Computed values

1. rhombohedral Rb2BiSbTe4 in R-3m: r2SCAN+rVV10 net moment 0.00 μB per atom
2. hexagonal NaPo in P63/mmc: r2SCAN+rVV10 net moment 0.00 μB per atom